Computed values

At the r²SCAN level, SrNbV2O8 (P-3m1) shows a magnetic ordering temperature in the mean-field approximation of 334 K and a θ_CW of 321 K.

According to r²SCAN, SrMn2S4 (Fdd2) has a magnetic ordering temperature in the mean-field approximation of 193 K, a θ_CW of -261 K, a width of the magnon spectrum of 26 meV and a maximum magnon propagation speed of 9.6 km/s.

According to r2SCAN+U+rVV10, RbCrI3 (C2/c) has a magnetic ordering temperature in the mean-field approximation of 29 K, a θ_CW of -29 K and a width of the magnon spectrum of 3.8 meV.

At the r2SCAN+rVV10 level, BaGdAgSe3 (Cmcm) shows a magnetic ordering temperature in the mean-field approximation of 2.8 K and a θ_CW of -3.2 K.

At the r²SCAN level, AlRhO2 (R-3m) shows a magnetic ordering temperature in the mean-field approximation of 120 K, a θ_CW of 120 K and a width of the magnon spectrum of 269 meV.

At the r²SCAN level, Sc6ZnAs2 (P-62m) shows a magnetic ordering temperature in the mean-field approximation of 1110 K, a θ_CW of 1090 K and a width of the magnon spectrum of 1040 meV.

According to r2SCAN+U+rVV10, TiIBr2 (Amm2) has a magnetic ordering temperature in the mean-field approximation of 424 K, a θ_CW of -333 K, a width of the magnon spectrum of 243 meV and a maximum magnon propagation speed of 110 km/s.

According to r2SCAN+rVV10, CsZnCrTe3 (P2_1/m) has a magnetic ordering temperature in the mean-field approximation of 414 K, a θ_CW of 414 K and a width of the magnon spectrum of 109 meV.

According to r²SCAN, Ba2Cu2SbO6 (C2/m) has a magnetic ordering temperature in the mean-field approximation of 91 K, a θ_CW of 91 K and a width of the magnon spectrum of 184 meV.

According to r2SCAN+rVV10, C4H12F3FeN2O4S (P-1) has a magnetic ordering temperature in the mean-field approximation of 196 K, a θ_CW of -203 K and a width of the magnon spectrum of 20 meV.

According to r²SCAN, RaMnS2 (Cmcm) has a magnetic ordering temperature in the mean-field approximation of 577 K, a θ_CW of -592 K, a width of the magnon spectrum of 63 meV, a maximum magnon propagation speed of 27 km/s and a lowest spin-wave speed c_min of 2.2 km/s.

At the r2SCAN+rVV10 level, GdBiOSe2 (P4/nmm) shows a magnetic ordering temperature in the mean-field approximation of 11 K, a θ_CW of -24 K, a width of the magnon spectrum of 0.73 meV and a maximum magnon propagation speed of 0.13 km/s.

At the r²SCAN level, Zr2Ta3Fe (P6_3/mmc) shows a magnetic ordering temperature in the mean-field approximation of 296 K, a θ_CW of 296 K and a width of the magnon spectrum of 158 meV.

At the r²SCAN level, Ba3NiIr2O9 (P6_3/mmc) shows a magnetic ordering temperature in the mean-field approximation of 365 K, a θ_CW of 357 K and a width of the magnon spectrum of 203 meV.

According to r²SCAN, ZrCuSiAs-type LaMnAsO has a magnetic ordering temperature in the mean-field approximation of 1420 K, a θ_CW of -2470 K, a width of the magnon spectrum of 158 meV and a maximum magnon propagation speed of 28 km/s.

At the r2SCAN+U level, PbEu(OH)2Br2 (Cm) shows a magnetic ordering temperature in the mean-field approximation of 1.6 K and a θ_CW of 1.6 K.